First-principles data

r2SCAN+D3(BJ)-ATM gives orthorhombic BaSr3SSe3 (Pmmm) a directional harmonic mean hole mass ⟨1/mh*⟩⁻¹ of 0.503 m_0, a highest Γ-point phonon frequency of the simulation cell of 201.3 cm^-1 and a ΔH_mix relative to Ba4SSe3 (Pmmm) and Sr4SSe3 (Pmmm) of 17.24 meV/atom.
optPBE-vdW predicts that tetragonal Rb2ZnCl2Br2 (I4/mmm) has a directional harmonic mean hole mass ⟨1/mh*⟩⁻¹ of 1.980 m_0, a Voigt–Reuss–Hill shear modulus of 7.30 GPa, an E_Hill of 19.62 GPa, a C11 of 34.06 GPa and a C12 of 12.76 GPa.
r2SCAN predicts that orthorhombic ordered In0.4Ga0.6N (Imm2) has a directional harmonic mean hole mass ⟨1/mh*⟩⁻¹ of 0.921 m_0.
PBEsol gives trigonal Pb4Hg2S5Se (P3m1) (remark: doubtful: the gap is so narrow that the bands may be inverted) a directional harmonic mean hole mass ⟨1/mh*⟩⁻¹ of 0.791 m_0.